{"compound": "Fe4MnZnO8", "space_group": "F-43m, no. 216", "method": "r2SCAN+U", "net magnetic moment [μB/formula unit]": 15.00}
{"compound": "Cr3AlMn2S8", "space_group": "R-3m, no. 166", "method": "r2SCAN meta-GGA", "net magnetic moment [μB/formula unit]": 0.00}
{"compound": "CoTi", "space_group": "Pm-3m, no. 221", "method": "rSCAN", "remark": "not the ground state; doubtful", "net magnetic moment [μB/formula unit]": 0.87}
{"compound": "LaSrTe2", "space_group": "R-3m, no. 166", "method": "DFT (PBEsol)", "net magnetic moment [μB/formula unit]": 0.00}